InBr (Cmcm) (along: 0 1 0) was studied in r2SCAN+rVV10, where its ideal tensile strength equals 1.8 GPa and its elongation at peak tensile stress equals 16 %.